DFT results

## La-Ag-Mg-Cd compound LaAgMgCd$_{4}$ (P4/mmm)
WC results
lowest Γ-point phonon frequency excluding acoustic modes (imaginary reported as negative): 18.16 cm⁻¹

## Cs$_{2}$La$_{2}$ZnCdSe$_{6}$ (Amm2), constrained to the Cs$_{2}$La$_{2}$ZnCdTe$_{6}$ lattice
r²SCAN results
lowest Γ-point phonon frequency excluding acoustic modes (imaginary reported as negative): 22.78 cm⁻¹
average electronic part of the relative permittivity: 4.324
n$_{∞}$ (orientational average): 2.079